DFT results

Crystal; Space group; System; Theory; Remark; Result
HfMg₃N₆Ti₂; C2/m; holes; r2SCAN + SOC; The undoped crystal's own electrons and holes change the coefficient by 10 μV/K or more up to 10¹⁹ per cm³ at 900 K, and the second set's often at heavier doping and lower temperature too. Those values hang on the gap, and on giving electrons and holes the same relaxation time. r2SCAN usually makes a gap too narrow. HSE06 gives these bands a gap of 1.49 eV; "maximum PF/τ at 300 K 14 ×10¹⁰ W/(m K² s); maximum PF/τ at 600 K 44 ×10¹⁰ W/(m K² s); maximum PF/τ at 900 K 75 ×10¹⁰ W/(m K² s)"
PtS₈Ti₃; R-3m; electrons; r2SCAN + SOC; The undoped crystal's own electrons and holes change the coefficient by 10 μV/K or more up to 10¹⁸ per cm³ at 300 K, up to 10¹⁹ at 600 K and up to 10²⁰ at 900 K, and the second set's often at heavier doping and lower temperature too. Those values, of which some even have their sign reversed, hang on the gap, and on giving electrons and holes the same relaxation time. r2SCAN usually makes a gap too narrow. HSE06 gives these bands a gap of 0.74 eV; peak thermoelectric power factor per relaxation time at 300 K for a thermopower magnitude of 100 μV/K or more 17 ×10¹⁰ W/(m K² s)
anatase HfO₂; -; electrons; HSE06 + SOC; -; "maximum PF/τ at 300 K 4.2 ×10¹⁰ W/(m K² s); maximum PF/τ at 600 K 12 ×10¹⁰ W/(m K² s); maximum PF/τ at 900 K 20 ×10¹⁰ W/(m K² s)"
AuSbF6; Fm-3m; electrons; HSE06 + SOC; -; "maximum PF/τ at 300 K 3.0 ×10¹⁰ W/(m K² s); maximum PF/τ at 600 K 8.4 ×10¹⁰ W/(m K² s); maximum PF/τ at 900 K 15 ×10¹⁰ W/(m K² s)"